First-principles data

With r2SCAN+rVV10, we obtain for CsLi2OsCl8 (space group P-1) a unit cell volume (12 atoms) of 304.2 Å³ and a volume per atom of 25.35 Å³.
Calculations on NaGaSb (space group C2/m) with r²SCAN yield a volume of the conventional unit cell (Z = 4) of 336.7 Å³.